Q: What does DFT-r2SCAN give for orthorhombic CuCa [Cmcm, #63]?
A: The spin polarization of the current (negative for minority spin) is 0.0 %.

Q: What does DFT-r2SCAN give for orthorhombic Ni2Lu3Ge3 [Cmcm, #63]?
A: The spin polarization of the current (negative for minority spin) is 0.0 %, the minimum plasma frequency over all directions is 2.20 eV, the largest principal value of the plasma frequency tensor is 3.35 eV, the bulk resistivity times mean free path, ρ0λ is 29.2 10⁻¹⁶ Ω m², the ρ × λ (best axis) is 21.2 10⁻¹⁶ Ω m² and the resistivity times electron mean free path along the axis where the product is largest is 44.2 10⁻¹⁶ Ω m².

Task: estimate the r2SCAN+rVV10 result for Sc2Nb2C3 [R-3m].
Answer: spin polarization of the current (negative for minority spin) 0.0 %, square root of the Fermi-surface average of v_F² 5.29 10⁵ m/s, minimum plasma frequency over all directions 2.19 eV, bulk resistivity times mean free path, ρ0λ 23.5 10⁻¹⁶ Ω m², ρ × λ (best axis) 18.4 10⁻¹⁶ Ω m² and resistivity times electron mean free path along the axis where the product is largest 53.0 10⁻¹⁶ Ω m²

Task: estimate the r2SCAN+rVV10 result for Ca3Pt2AuAs3 [P-6m2].
Answer: spin polarization of the current (negative for minority spin) 0.0 %, square root of the Fermi-surface average of v_F² 5.64 10⁵ m/s, minimum plasma frequency over all directions 0.99 eV, bulk resistivity times mean free path, ρ0λ 19.0 10⁻¹⁶ Ω m², ρ × λ (best axis) 13.6 10⁻¹⁶ Ω m² and resistivity times electron mean free path along the axis where the product is largest 97.6 10⁻¹⁶ Ω m²

Task: estimate the DFT-r2SCAN result for RhGa2Al [P42/mnm].
Answer: spin polarization of the current (negative for minority spin) 0.0 %, minimum plasma frequency over all directions 1.69 eV, largest principal value of the plasma frequency tensor 2.10 eV, bulk resistivity times mean free path, ρ0λ 60.2 10⁻¹⁶ Ω m², ρ × λ (best axis) 46.5 10⁻¹⁶ Ω m² and resistivity times electron mean free path along the axis where the product is largest 70.7 10⁻¹⁶ Ω m²

Task: estimate the r2SCAN+rVV10 result for hexagonal Pb2AlHf6 [P-62m, #189].
Answer: spin polarization of the current (negative for minority spin) 0.0 %, square root of the Fermi-surface average of v_F² 3.72 10⁵ m/s, minimum plasma frequency over all directions 1.96 eV, bulk resistivity times mean free path, ρ0λ 23.3 10⁻¹⁶ Ω m², ρ × λ (best axis) 11.3 10⁻¹⁶ Ω m² and resistivity times electron mean free path along the axis where the product is largest 49.8 10⁻¹⁶ Ω m²

Q: What does r2SCAN+rVV10 give for tetragonal TaHf2Te2 [I4/mmm, #139]?
A: The spin polarization of the current (negative for minority spin) is 0.0 %, the square root of the Fermi-surface average of v_F² is 5.51 10⁵ m/s, the minimum plasma frequency over all directions is 2.05 eV, the bulk resistivity times mean free path, ρ0λ is 22.4 10⁻¹⁶ Ω m², the ρ × λ (best axis) is 17.3 10⁻¹⁶ Ω m² and the resistivity times electron mean free path along the axis where the product is largest is 56.1 10⁻¹⁶ Ω m².

Task: estimate the r2SCAN+rVV10 result for hexagonal MoTe [P6_3/m, #176].
Answer: spin polarization of the current (negative for minority spin) 0.0 %, square root of the Fermi-surface average of v_F² 1.29 10⁵ m/s, minimum plasma frequency over all directions 0.79 eV, bulk resistivity times mean free path, ρ0λ 102.9 10⁻¹⁶ Ω m², ρ × λ (best axis) 96.4 10⁻¹⁶ Ω m² and resistivity times electron mean free path along the axis where the product is largest 106.5 10⁻¹⁶ Ω m²

Task: estimate the r2SCAN+rVV10 result for orthorhombic Cu4RbS3 [Cmcm, #63].
Answer: spin polarization of the current (negative for minority spin) 0.0 %, square root of the Fermi-surface average of v_F² 3.49 10⁵ m/s, minimum plasma frequency over all directions 0.58 eV, bulk resistivity times mean free path, ρ0λ 38.5 10⁻¹⁶ Ω m², ρ × λ (best axis) 14.6 10⁻¹⁶ Ω m² and resistivity times electron mean free path along the axis where the product is largest 406.3 10⁻¹⁶ Ω m²

Q: What does r2SCAN+rVV10 give for tetragonal In8CdCs3 [I-4m2, #119]?
A: The spin polarization of the current (negative for minority spin) is 0.0 %, the square root of the Fermi-surface average of v_F² is 5.00 10⁵ m/s, the minimum plasma frequency over all directions is 0.83 eV, the bulk resistivity times mean free path, ρ0λ is 62.0 10⁻¹⁶ Ω m², the ρ × λ (best axis) is 44.6 10⁻¹⁶ Ω m² and the resistivity times electron mean free path along the axis where the product is largest is 279.6 10⁻¹⁶ Ω m².

Task: estimate the r2SCAN+rVV10 result for hexagonal LuTe (lutetium monotelluride) [P-6m2, #187].
Answer: spin polarization of the current (negative for minority spin) 3 %, square root of the Fermi-surface average of v_F² 4.92 10⁵ m/s, minimum plasma frequency over all directions 2.83 eV, bulk resistivity times mean free path, ρ0λ 30.6 10⁻¹⁶ Ω m², ρ × λ (best axis) 25.4 10⁻¹⁶ Ω m² and resistivity times electron mean free path along the axis where the product is largest 34.1 10⁻¹⁶ Ω m²

Task: estimate the DFT-r2SCAN result for orthorhombic Tc4BaP2 [Cmmm, #65].
Answer: spin polarization of the current (negative for minority spin) 0.0 %

Task: estimate the r2SCAN+rVV10 result for orthorhombic RhLaNaH6 [Pmmm, #47].
Answer: spin polarization of the current (negative for minority spin) 0.0 %, square root of the Fermi-surface average of v_F² 8.22 10⁵ m/s, minimum plasma frequency over all directions 0.90 eV, bulk resistivity times mean free path, ρ0λ 39.5 10⁻¹⁶ Ω m², ρ × λ (best axis) 15.5 10⁻¹⁶ Ω m² and resistivity times electron mean free path along the axis where the product is largest 246.6 10⁻¹⁶ Ω m²

Q: What does r2SCAN+rVV10 give for SrTe2I [Cmcm]?
A: The spin polarization of the current (negative for minority spin) is 0.0 %, the square root of the Fermi-surface average of v_F² is 16.24 10⁵ m/s, the minimum plasma frequency over all directions is 0.08 eV, the bulk resistivity times mean free path, ρ0λ is 22.1 10⁻¹⁶ Ω m², the ρ × λ (best axis) is 14.6 10⁻¹⁶ Ω m² and the largest principal value of the plasma frequency tensor is 7.39 eV.

Q: What does DFT-r2SCAN give for tetragonal OsTa [P4/mmm, #123]?
A: The spin polarization of the current (negative for minority spin) is 0.0 %, the minimum plasma frequency over all directions is 6.95 eV, the largest principal value of the plasma frequency tensor is 7.32 eV, the bulk resistivity times mean free path, ρ0λ is 6.4 10⁻¹⁶ Ω m², the ρ × λ (best axis) is 5.3 10⁻¹⁶ Ω m² and the resistivity times electron mean free path along the axis where the product is largest is 7.1 10⁻¹⁶ Ω m².

Q: What does r2SCAN+rVV10 give for hexagonal Ru3Sc5 [P6_3/mcm, #193]?
A: The spin polarization of the current (negative for minority spin) is 0.0 %, the square root of the Fermi-surface average of v_F² is 2.73 10⁵ m/s, the minimum plasma frequency over all directions is 2.16 eV, the bulk resistivity times mean free path, ρ0λ is 21.3 10⁻¹⁶ Ω m², the ρ × λ (best axis) is 12.5 10⁻¹⁶ Ω m² and the resistivity times electron mean free path along the axis where the product is largest is 33.0 10⁻¹⁶ Ω m².

Task: estimate the DFT-r2SCAN result for orthorhombic HfSb [Cmcm, #63].
Answer: spin polarization of the current (negative for minority spin) 0.0 %, minimum plasma frequency over all directions 2.19 eV, largest principal value of the plasma frequency tensor 2.38 eV, bulk resistivity times mean free path, ρ0λ 28.0 10⁻¹⁶ Ω m², ρ × λ (best axis) 26.4 10⁻¹⁶ Ω m² and resistivity times electron mean free path along the axis where the product is largest 31.3 10⁻¹⁶ Ω m²

Task: estimate the r2SCAN+rVV10 result for rhombohedral Ta2InS4 [R-3m, #166].
Answer: spin polarization of the current (negative for minority spin) 0.0 %, square root of the Fermi-surface average of v_F² 4.29 10⁵ m/s, minimum plasma frequency over all directions 0.85 eV, bulk resistivity times mean free path, ρ0λ 19.7 10⁻¹⁶ Ω m², ρ × λ (best axis) 13.5 10⁻¹⁶ Ω m² and resistivity times electron mean free path along the axis where the product is largest 238.1 10⁻¹⁶ Ω m²

Q: What does r2SCAN+rVV10 give for orthorhombic Y7C3OI6 [Pmma, #51]?
A: The spin polarization of the current (negative for minority spin) is 0.0 %, the square root of the Fermi-surface average of v_F² is 2.97 10⁵ m/s, the minimum plasma frequency over all directions is 0.22 eV, the bulk resistivity times mean free path, ρ0λ is 81.3 10⁻¹⁶ Ω m², the ρ × λ (best axis) is 38.1 10⁻¹⁶ Ω m² and the highest plasma frequency ωp in any direction is 2.12 eV.

Task: estimate the DFT-r2SCAN result for YMgPb [I4/mmm].
Answer: spin polarization of the current (negative for minority spin) 0.0 %

Q: What does DFT-r2SCAN give for tetragonal NiZr4Si [P4/mcc, #124]?
A: The spin polarization of the current (negative for minority spin) is 12 %, the minimum plasma frequency over all directions is 2.29 eV, the largest principal value of the plasma frequency tensor is 3.27 eV, the bulk resistivity times mean free path, ρ0λ is 20.1 10⁻¹⁶ Ω m², the ρ × λ (best axis) is 14.0 10⁻¹⁶ Ω m² and the resistivity times electron mean free path along the axis where the product is largest is 25.7 10⁻¹⁶ Ω m².

Task: estimate the DFT-PBEsol result for La3NiN [Pnma].
Answer: spin polarization of the current (negative for minority spin) 0.0 %

Task: estimate the DFT-r2SCAN result for tetragonal AuNa2 [I4/mcm, #140].
Answer: spin polarization of the current (negative for minority spin) 0.0 %

Q: What does DFT-r2SCAN give for cubic InPd2Sb [Fm-3m, #225]?
A: The spin polarization of the current (negative for minority spin) is 0.0 %, the minimum plasma frequency over all directions is 5.73 eV, the largest principal value of the plasma frequency tensor is 5.73 eV, the bulk resistivity times mean free path, ρ0λ is 11.6 10⁻¹⁶ Ω m², the ρ × λ (best axis) is 11.6 10⁻¹⁶ Ω m² and the resistivity times electron mean free path along the axis where the product is largest is 11.6 10⁻¹⁶ Ω m².